Eu3Sc2O7 in Cmc21, #36; r2SCAN; energy above hull 0.0 meV/atom; cohesive energy 6.36 eV/atom; states at Fermi level 0.98 per eV per atom; unenhanced Sommerfeld coefficient 27.6 mJ/(mol K²); density 6.68 g/cm³
Sr2AgF8 in Immm, #71; r2SCAN; vibrational entropy (50 K) 26 J/(mol K); vibrational entropy (100 K) 91 J/(mol K); vibrational entropy (200 K) 214 J/(mol K); vibrational entropy (298 K) 306 J/(mol K); vibrational entropy (600 K) 484 J/(mol K); vibrational entropy (1000 K) 622 J/(mol K)